LDA run on LiCd2GaTe4 (I-4) finished: theoretical E_g (direct) = 1.086 eV
rVV10 run on H3F2 (#1), external pressure of 6 GPa finished: frequency of the lowest Γ-point optical mode (negative values denote imaginary frequencies) = 70.82 cm⁻¹
r2SCAN run on LaPtSi (I41md), -0.5% biaxial strain in the (001) plane finished: frequency of the lowest Γ-point optical mode (negative values denote imaginary frequencies) = 70.53 cm⁻¹
r2SCAN run on SrCuInS3 (P21/m) finished: electron effective mass m* = 0.31 m₀
r2SCAN run on Co2MnV (#123) finished: V-site V_zz = 0.52 ×10²¹ V/m², EFG asymmetry parameter η at the V site = 0.00, magnitude of C_Q(V) = 0.656 MHz, highest pure quadrupole resonance frequency of vanadium = 0.141 MHz, Mn-site V_zz = -2.18 ×10²¹ V/m², EFG asymmetry parameter η at the Mn site = 0.00
r²SCAN+rVV10 run on ZrTiS6 (Pm), at 600 K finished: median phonon group velocity (heat-carrying modes, minimum-κ direction) = 2.1 km s⁻¹, median τ of heat-carrying phonons along the direction of lowest κ = 23 ps
r²SCAN with HSE06 band edges run on calcium orthostannate (#55), calcium-on-tin antisite defect finished: FWHM at room temperature of the luminescence from electron capture by a centre of charge -1 = 0.56 eV
r²SCAN+U run on MnCuTeO6 (#7) finished: Cu-projected spin moment magnitude from a calculation with spin-orbit coupling = 0.77 μB, Mn-projected spin moment magnitude from a calculation with spin-orbit coupling = 2.67 μB, total spin mag. moment incl. SO coupling = 2.00 μB per formula unit
PBEsol run on yttrium oxytelluride (#139), biaxial ε_∥ = +2%, (110) plane finished: static k value = 27.1
r²SCAN+U+rVV10 run on CoLiCl3 (#11) finished: average Li Bader charge = 0.91 e, average Co Bader charge = 1.24 e, average Cl Bader charge = -0.72 e
r²SCAN+U run on V2NbTaO6 (#146) finished: Ta–O nearest-neighbor distance = 1.96 Å, Nb–O nearest-neighbor distance = 2.09 Å, V–O nearest-neighbor distance = 2.10 Å
r2SCAN run on Ba3Te (#12) finished: DOS near E_F (about ±0.4 eV) = 1.245 states/eV per atom, Γ-point frequency of the computational cell's topmost phonon branch = 102.3 cm⁻¹
HSE06 + SOC run on ZnCdTe2 (#115), electron transport finished: maximum PF/τ at room temperature = 1.3 ×10¹⁰ W/(m K² s), maximum PF/τ at 600 K = 3.5 ×10¹⁰ W/(m K² s), maximum PF/τ at 900 K = 8.7 ×10¹⁰ W/(m K² s)
r2SCAN run on FeUSe3 (Cmcm) finished: VB1–VB2 splitting in the spin channel of the VBM = 0.00 eV
r²SCAN+rVV10 with HSE06 band edges run on cubic LaP(100)/rock-salt MgO(100) finished: VBO (LaP − MgO) = 3.23 eV, CBO (LaP − MgO) = -3.38 eV
r²SCAN+U+rVV10 run on Co2TlNaCl6 (#15) finished: n(Tl 6s) per atom summed over filled states = 1.9, VBM-referenced center of mass of the occupied Tl 6s partial DOS = -2.99 eV, n(Tl 6p) per atom summed over filled states = 0.7, n(Co 3d) per atom summed over filled states = 7.2, VBM-referenced center of mass of the occupied Co 3d partial DOS = -3.07 eV, n(Cl 3p) per atom summed over filled states = 5.6